Simulation summary

Mg5Ag4Au in P4/mmm
functional: r²SCAN
ħω_p: 7.95 eV
√⟨v_F²⟩: 12.7 ×10⁵ m/s
bulk resistivity × electron mean free path: 10.2 ×10⁻¹⁶ Ω m²
lowest Drude plasma frequency: 7.85 eV
maximum plasma energy ħω_p: 8.01 eV
ρ_0λ along the best axis: 9.83 ×10⁻¹⁶ Ω m²

Zr4In3Al in P4/mmm
functional: r²SCAN
ħω_p: 4.45 eV
√⟨v_F²⟩: 5.29 ×10⁵ m/s
bulk resistivity × electron mean free path: 14.1 ×10⁻¹⁶ Ω m²
lowest Drude plasma frequency: 2.61 eV
maximum plasma energy ħω_p: 5.13 eV
ρ_0λ along the best axis: 10.6 ×10⁻¹⁶ Ω m²

Pt4Cu3 in C2/m
functional: r²SCAN
ħω_p: 4.45 eV
√⟨v_F²⟩: 4.21 ×10⁵ m/s
bulk resistivity × electron mean free path: 12.3 ×10⁻¹⁶ Ω m²
lowest Drude plasma frequency: 3.80 eV
maximum plasma energy ħω_p: 5.00 eV
ρ_0λ along the best axis: 10.8 ×10⁻¹⁶ Ω m²

Fe2WAl in P4/mmm
functional: r²SCAN
ħω_p: 3.36 eV
√⟨v_F²⟩: 3.60 ×10⁵ m/s
bulk resistivity × electron mean free path: 16.9 ×10⁻¹⁶ Ω m²
lowest Drude plasma frequency: 2.41 eV
maximum plasma energy ħω_p: 3.75 eV
ρ_0λ along the best axis: 14.2 ×10⁻¹⁶ Ω m²

Y2IrGe2 in C2/m
functional: r²SCAN
ħω_p: 2.91 eV
√⟨v_F²⟩: 4.17 ×10⁵ m/s
bulk resistivity × electron mean free path: 26.2 ×10⁻¹⁶ Ω m²
lowest Drude plasma frequency: 2.40 eV
maximum plasma energy ħω_p: 3.59 eV
ρ_0λ along the best axis: 19.9 ×10⁻¹⁶ Ω m²

Bi6SbO12 in R-3
functional: r²SCAN
ħω_p: 1.31 eV
√⟨v_F²⟩: 1.42 ×10⁵ m/s
bulk resistivity × electron mean free path: 42.7 ×10⁻¹⁶ Ω m²
lowest Drude plasma frequency: 1.19 eV
maximum plasma energy ħω_p: 1.53 eV
ρ_0λ along the best axis: 29.5 ×10⁻¹⁶ Ω m²

Sr2MgRh4P3 in P-4m2
functional: r²SCAN
ħω_p: 3.39 eV
√⟨v_F²⟩: 4.45 ×10⁵ m/s
bulk resistivity × electron mean free path: 20.5 ×10⁻¹⁶ Ω m²
lowest Drude plasma frequency: 3.28 eV
maximum plasma energy ħω_p: 3.60 eV
ρ_0λ along the best axis: 18.0 ×10⁻¹⁶ Ω m²

SrCrN3 in Cmcm
functional: r²SCAN
ħω_p: 1.05 eV
√⟨v_F²⟩: 2.78 ×10⁵ m/s
bulk resistivity × electron mean free path: 136 ×10⁻¹⁶ Ω m²
lowest Drude plasma frequency: 0.76 eV
maximum plasma energy ħω_p: 1.45 eV
ρ_0λ along the best axis: 80.2 ×10⁻¹⁶ Ω m²

ScCo2Si2 in I4/mmm
functional: r²SCAN
ħω_p: 4.14 eV
√⟨v_F²⟩: 4.61 ×10⁵ m/s
bulk resistivity × electron mean free path: 14.4 ×10⁻¹⁶ Ω m²
lowest Drude plasma frequency: 3.54 eV
maximum plasma energy ħω_p: 5.13 eV
ρ_0λ along the best axis: 10.4 ×10⁻¹⁶ Ω m²

MnRh3In2 in Cmmm
functional: r²SCAN
ħω_p: 3.84 eV
√⟨v_F²⟩: 6.56 ×10⁵ m/s
bulk resistivity × electron mean free path: 23.3 ×10⁻¹⁶ Ω m²
lowest Drude plasma frequency: 3.61 eV
maximum plasma energy ħω_p: 4.17 eV
ρ_0λ along the best axis: 20.0 ×10⁻¹⁶ Ω m²

Pd6Au2Ga in P42/mnm
functional: r²SCAN
ħω_p: 4.28 eV
√⟨v_F²⟩: 4.81 ×10⁵ m/s
bulk resistivity × electron mean free path: 15.4 ×10⁻¹⁶ Ω m²
lowest Drude plasma frequency: 3.54 eV
maximum plasma energy ħω_p: 4.60 eV
ρ_0λ along the best axis: 13.9 ×10⁻¹⁶ Ω m²

Li4Ca3Cr2N6 in C2/m
functional: r²SCAN
ħω_p: 0.50 eV
√⟨v_F²⟩: 1.43 ×10⁵ m/s
bulk resistivity × electron mean free path: 347 ×10⁻¹⁶ Ω m²
lowest Drude plasma frequency: 0.28 eV
maximum plasma energy ħω_p: 0.71 eV
ρ_0λ along the best axis: 164 ×10⁻¹⁶ Ω m²

Mg3Ni2Ga3 in Cmcm
functional: r²SCAN
ħω_p: 5.52 eV
√⟨v_F²⟩: 7.20 ×10⁵ m/s
bulk resistivity × electron mean free path: 12.3 ×10⁻¹⁶ Ω m²
lowest Drude plasma frequency: 4.13 eV
maximum plasma energy ħω_p: 6.23 eV
ρ_0λ along the best axis: 9.85 ×10⁻¹⁶ Ω m²

La3YPt8 in R3m
functional: r²SCAN
ħω_p: 2.82 eV
√⟨v_F²⟩: 4.70 ×10⁵ m/s
bulk resistivity × electron mean free path: 29.9 ×10⁻¹⁶ Ω m²
lowest Drude plasma frequency: 2.67 eV
maximum plasma energy ħω_p: 2.89 eV
ρ_0λ along the best axis: 28.6 ×10⁻¹⁶ Ω m²

LaBi3 in I4/mmm
functional: r2SCAN+rVV10
ħω_p: 6.33 eV
√⟨v_F²⟩: 8.54 ×10⁵ m/s
bulk resistivity × electron mean free path: 11.5 ×10⁻¹⁶ Ω m²
lowest Drude plasma frequency: 5.21 eV
maximum plasma energy ħω_p: 6.82 eV
ρ_0λ along the best axis: 10.5 ×10⁻¹⁶ Ω m²

Ta2NbWB4 in Amm2
functional: r²SCAN
ħω_p: 5.31 eV
√⟨v_F²⟩: 6.60 ×10⁵ m/s
bulk resistivity × electron mean free path: 11.9 ×10⁻¹⁶ Ω m²
lowest Drude plasma frequency: 4.64 eV
maximum plasma energy ħω_p: 5.84 eV
ρ_0λ along the best axis: 9.92 ×10⁻¹⁶ Ω m²

MoCr2Ni9 in P4/mmm
functional: r²SCAN
ħω_p: 2.97 eV
√⟨v_F²⟩: 2.05 ×10⁵ m/s
bulk resistivity × electron mean free path: 13.6 ×10⁻¹⁶ Ω m²
lowest Drude plasma frequency: 2.14 eV
maximum plasma energy ħω_p: 3.31 eV
ρ_0λ along the best axis: 11.4 ×10⁻¹⁶ Ω m²

SrPd3Sn in Imma
functional: r²SCAN
ħω_p: 3.69 eV
√⟨v_F²⟩: 5.22 ×10⁵ m/s
bulk resistivity × electron mean free path: 20.4 ×10⁻¹⁶ Ω m²
lowest Drude plasma frequency: 3.55 eV
maximum plasma energy ħω_p: 3.83 eV
ρ_0λ along the best axis: 17.6 ×10⁻¹⁶ Ω m²

Ti2WRh9 in P4/mmm
functional: r²SCAN
ħω_p: 5.35 eV
√⟨v_F²⟩: 5.33 ×10⁵ m/s
bulk resistivity × electron mean free path: 9.65 ×10⁻¹⁶ Ω m²
lowest Drude plasma frequency: 5.07 eV
maximum plasma energy ħω_p: 5.48 eV
ρ_0λ along the best axis: 8.97 ×10⁻¹⁶ Ω m²

Ho4CoCd in F-43m
functional: r²SCAN
ħω_p: 1.77 eV
√⟨v_F²⟩: 1.96 ×10⁵ m/s
bulk resistivity × electron mean free path: 33.0 ×10⁻¹⁶ Ω m²

ZrCu2 in I4/mmm
functional: r²SCAN
ħω_p: 2.69 eV
√⟨v_F²⟩: 3.38 ×10⁵ m/s
bulk resistivity × electron mean free path: 25.9 ×10⁻¹⁶ Ω m²
lowest Drude plasma frequency: 1.80 eV
maximum plasma energy ħω_p: 3.04 eV
ρ_0λ along the best axis: 19.8 ×10⁻¹⁶ Ω m²

BaRuRhAs2 in I-4m2
functional: r²SCAN
ħω_p: 3.36 eV
√⟨v_F²⟩: 4.64 ×10⁵ m/s
bulk resistivity × electron mean free path: 22.2 ×10⁻¹⁶ Ω m²
lowest Drude plasma frequency: 2.42 eV
maximum plasma energy ħω_p: 3.75 eV
ρ_0λ along the best axis: 18.1 ×10⁻¹⁶ Ω m²

LaIrAuGa2 in P4/nmm
functional: r²SCAN
ħω_p: 4.26 eV
√⟨v_F²⟩: 4.66 ×10⁵ m/s
bulk resistivity × electron mean free path: 13.4 ×10⁻¹⁶ Ω m²
lowest Drude plasma frequency: 2.68 eV
maximum plasma energy ħω_p: 4.86 eV
ρ_0λ along the best axis: 10.4 ×10⁻¹⁶ Ω m²

LaMn4Si2 in P42/mnm
functional: r²SCAN
ħω_p: 2.20 eV
√⟨v_F²⟩: 2.76 ×10⁵ m/s
bulk resistivity × electron mean free path: 30.2 ×10⁻¹⁶ Ω m²
lowest Drude plasma frequency: 2.06 eV
maximum plasma energy ħω_p: 2.45 eV
ρ_0λ along the best axis: 24.1 ×10⁻¹⁶ Ω m²